Computed values

formula, space group, system, functional, remark, result, observed
orthorhombic strontium carbonate (SrCO3), Ama2, -, HSE06+BSE, -, binding energy Eb of the lowest-energy direct exciton 2.853 eV; energy of the lowest optically active exciton 5.340 eV; real part of the complex refractive index at 589 nm with excitonic effects 1.706, "SrCO3 (aragonite type, Pnma): refractive index 1.62 (average over the principal directions)"
trigonal ZnPtTeO6, P-31c, -, r²SCAN, -, "root mean square atomic displacement (Zn, ∥ c, 298 K) 0.087 Å; rms vibrational amplitude of zinc in a direction perpendicular to c at 298 K 0.083 Å; root mean square atomic displacement (Pt, ∥ c, 298 K) 0.062 Å; rms vibrational amplitude of platinum in a direction perpendicular to c at 298 K 0.050 Å; root mean square atomic displacement (Te, ∥ c, 298 K) 0.064 Å; rms vibrational amplitude of tellurium in a direction perpendicular to c at 298 K 0.052 Å", -
tetragonal LaTi2Ni2, I4/mmm, -, r²SCAN, -, "ħω_p (intraband, unscreened) 4.18 eV; minimum Drude plasma frequency over polarization directions 3.82 eV; energy of the lowest-lying plasmon 12.99 eV; Q_LSP (−ε′/ε″) at 633 nm 0.10; solar absorptance αs (opaque) 41 %; fraction of daylight transmitted by a 10-nm-thick film 25 %", -
tetragonal HfCu4Zn5, P4/mmm, -, r²SCAN, -, modulus of rigidity (G) 36.9 GPa; modulus of elasticity 101 GPa; transverse contraction ratio 0.37; mass density 9.35 g/cm^3; K 130 GPa; universal anisotropy index (5G_V/GR + KV/KR − 6) 14, -
monoclinic ordered IrSi0.5Ge0.5P, Pm, (2+2) SL, PET-OMAD-S (machine-learned potential), -, K0 184 GPa, -
orthorhombic RhIr2Pt, Pmm2, -, r²SCAN, -, number of 4d electrons per rhodium atom in filled states 8.2; DOS-weighted average of E − EF over occupied Rh 4d states -3.07 eV; number of 5d electrons per iridium atom in filled states 7.8; DOS-weighted average of E − EF over occupied Ir 5d states -3.84 eV; number of 5d electrons per platinum atom in filled states 8.8; DOS-weighted average of E − EF over occupied Pt 5d states -4.12 eV, -
film of orthorhombic TiSi (210) on TiSi2 (111) (Fddd), -, -, r2SCAN+rVV10, -, separation work 2.63 J/m^2; shortest interatomic distance across the interface 2.38 Å; contact potential difference -0.14 eV, -
monoclinic ordered Sc3SiSe1.5S0.5, C2/m, -, r²SCAN, -, number of 3p electrons per sulfur atom in filled states 4.8; DOS-weighted average of E − EF over occupied S 3p states -5.30 eV, -
monoclinic KBeVTe3, P2_1/m, -, r2SCAN+rVV10, -, magnetization M 0.33 μB/atom, -
RbIn2UBr8, P2/m, -, r2SCAN+rVV10, -, shortest U–Br distance 2.79 Å; shortest In–Br distance 2.86 Å; shortest Rb–Br distance 3.30 Å, -
tetragonal Y2Si3O3N4, P-42_1m, -, r²SCAN, signs depend on the cell's orientation, electronic part of the linear electro-optic coefficient r41 0.62 pm/V; electronic part of the linear electro-optic coefficient r63 0.61 pm/V, -
Au (111)/1L ZrNCl junction, -, -, r2SCAN+rVV10 with HSE06 band edges, "this method failed a lab check: a barrier's change between two contacts, against spectra", n-SBH 0.318 eV; p-SBH 2.564 eV, -
tetragonal ordered CuIn0.5Ga0.5Te2, I-42m, -, r2SCAN+rVV10, -, percent a-axis strain at 1% volumetric strain 0.34; percent c-axis strain at 1% volumetric strain 0.33, -
monoclinic ordered YTe0.25Se0.5S0.25, P2/m, -, HSE06, -, computed E_gap with SO coupling 0.00 eV, -
cubic Cs2KMnF6, -, -, r2SCAN+U, "in the listed cell's axes, as a mean over any domains of the calculated I4/mmm structure", second-order elastic constant C11 72.6 GPa; second-order elastic constant C12 22.4 GPa; second-order elastic constant C13 22.4 GPa; second-order elastic constant C33 72.6 GPa; second-order elastic constant C44 15.2 GPa; second-order elastic constant C66 15.2 GPa, -
tetragonal Pb2TiO4, I4/mmm, -, AM05, -, volume per atom 13.8 A^3/atom, -
tetragonal Ag5Sb4, I4/mmm, -, r²SCAN, -, average Bader charge of Ag -0.03 e; average Bader charge of Sb 0.04 e, -
monoclinic IGZO (InGaZnO4), P2/m, "V(O)–N(O) pair, ordered arrangement of the alloy atoms", HSE06, the host may rearrange around N_O–v_O(+4); N_O–v_O(+4) may not be converged, metastable (5+/4+) level relative to the valence band maximum 0.22 eV; metastable (5+/4+) level's depth below the conduction band minimum 2.76 eV; metastable (4+/3+) level relative to the valence band maximum 1.05 eV; metastable (4+/3+) level's depth below the conduction band minimum 1.94 eV, -
hexagonal Nb2Co12P7, P-6, -, r²SCAN, -, log-log slope of magnetic moment versus volume 1.28; K 241 GPa, -
MgCu2GeSe4, I-42m, -, PET-OMAD-S (machine-learned potential), -, volume per atom 22.2 A^3/atom, -
cubic Ca3Ni6Si2, Im-3m, -, r²SCAN, -, principal EFG component Vzz at the Ca site 4.26 ×10²¹ V/m²; η of the EFG at Ca 0.00; Ca quadrupolar coupling magnitude 4.20 MHz; highest Ca NQR frequency 0.901 MHz; principal EFG component Vzz at the Ni site -3.07 ×10²¹ V/m²; η of the EFG at Ni 0.37, -
monoclinic Ca2PbF8, C2/m, -, r2SCAN shifted to the HSE06 gap, -, static refractive index n(0) 1.52; optical dielectric constant 2.32; refractive index at 589 nm 1.54; zero-frequency electronic birefringence Δn(0) 0.046; refractive-index anisotropy at 589 nm 0.049; Abbe coefficient 52, -
orthorhombic Sc3Co, Pnma, -, r²SCAN, -, bare plasma frequency ωpl 1.61 eV; Fermi velocity vF (rms) 1.43 ×10⁵ m/s; λ × ρ0 30.2 ×10⁻¹⁶ Ω m²; lowest free-carrier plasma energy 1.36 eV; maximum plasma frequency 1.78 eV; ρ0λ along the best axis 26.6 ×10⁻¹⁶ Ω m², -
ZnPd2Se3, P-3m1, -, r²SCAN, -, volume per atom 19.5 A^3/atom, -